DFT results

## tetragonal BaTiO3 (space group P4mm, tetragonal), nickel on the titanium site, defect formation energy minimized over growth conditions
r²SCAN with HSE06 band edges results
remark: further charges may be stable; By its imaginary polar vibration the perfect crystal would distort at 0 K, and these numbers are for the undistorted form
formation energy with Fermi level in mid gap: 0.09 eV

## strontium zinc antimonide SrZn2Sb2 (space group P-3m1, trigonal), zinc self-interstitial, defect formation energy minimized over growth conditions
r²SCAN+rVV10 with HSE06 band edges results
remark: further charges may be stable
formation energy with Fermi level in mid gap: 1.63 eV